DFT results

* Bi2LiNaO6 (P-1, no. 2), (001) face, slab: large: the study of adsorption in HSE06 (starting from r²SCAN's structures) adsorption energy of OH by HSE06 2.58 eV